Computed values

At the MACE-MPA-0 (machine-learned potential) level, BaMg2PtAu [I4mm] shows a volume of the conventional unit cell of 245.7 Å³ and a number of atoms in the cell of 10.
According to r2SCANh, InHf3N [Cmcm, No. 63] has a volume of the conventional unit cell (20 atoms) of 353.4 Å³ and a volume per atom of 17.67 Å³.